First-principles data

* rhombohedral Rh3Te8 (space group R-3): PBEsol volume of the unit cell (hexagonal axes) 785.5 Å³, number of formula units Z 3
* Bi2MnFeO6 (space group Cm): r2SCAN+U+rVV10 conventional cell volume (Z = 2) 259.4 Å³
* HgZn3STe3 (space group P3m1): PBEsol unit cell volume 217.6 Å³, number of formula units Z 1
* orthorhombic calcium orthovanadate (space group Cmce): r2SCAN0 volume of the unit cell (52 atoms) 715.0 Å³
* delafossite copper gallium oxide: r²SCAN volume of the unit cell (hexagonal axes) 130.7 Å³, number of atoms in the cell 12
* CaIn2O4 (space group Cmcm): BLYP unit cell volume 385.1 Å³, number of atoms in the cell 28
* monoclinic Mg2SnPbS2Se2 (space group Cm): HSE06 conventional cell volume 369.2 Å³, number of formula units Z 2, volume per atom 23.07 Å³
* Mo5WRu4 (space group P4/mmm): PET-OMat-S (machine-learned potential) unit-cell volume 152.2 Å³, number of formula units Z 1
* trigonal SrCu2Se2 (space group P-3m1): SevenNet-0 (machine-learned potential) volume of the conventional unit cell 107.5 Å³, number of formula units Z 1
* monoclinic TiMo4As4 (space group Cm): r²SCAN unit cell volume 307.3 Å³, number of formula units Z 2
* trigonal MgHg2Te3 (space group P3m1): GAM unit-cell volume (Z = 1) 229.1 Å³, volume per atom 38.18 Å³
* rhombohedral Bi2InS4 (space group R-3m): r²SCAN conventional cell volume (hexagonal axes, Z = 3) 546.0 Å³, volume per atom 26.00 Å³
* AgHg2I5 (space group P1): MACE-MPA-0+D3(BJ) (machine-learned potential) cell volume (Z = 1) 312.1 Å³, volume per atom 39.01 Å³
* cubic MgRhPdZn (space group F-43m): OFR2 cell volume V (Z = 4) 224.1 Å³, volume per atom 14.01 Å³
* zinc-blende ZnO: CHGNet 0.3.0 (machine-learned potential) unit-cell volume (8 atoms) 99.24 Å³
* Ag2Se (space group Pn-3m): MACE-MPA-0 (machine-learned potential) volume of the unit cell 188.6 Å³, number of formula units Z 2, volume per atom 31.43 Å³
* Li2GeO3 (space group Cc): optB88-vdW unit cell volume 264.3 Å³, number of formula units Z 4
* Mg2PtAg (space group P4/mmm): WC volume of the unit cell 66.42 Å³, number of formula units Z 1
* orthorhombic Tb2MgS4 (space group Pbam): r²SCAN conventional cell volume (14 atoms) 301.1 Å³
* tetragonal ZrScInAl (space group I4/mmm): PET-MAD-S 1.6 (machine-learned potential) unit cell volume 328.8 Å³, number of formula units Z 4
* tetragonal FeSnSi (space group I4/mmm): r²SCAN cell volume V 190.1 Å³, number of formula units Z 4
* tetragonal Mo3Pt5 (space group P4/mmm): r2SCAN+rVV10 cell volume (8 atoms) 120.4 Å³
* Sr2AgBi (space group Fm-3m): PET-OMAD-S (machine-learned potential) unit-cell volume 498.0 Å³, number of atoms in the cell 16
* zinc-blende ZnSe: PET-MAD-S 1.6 (machine-learned potential) cell volume V 181.8 Å³, number of atoms in the cell 8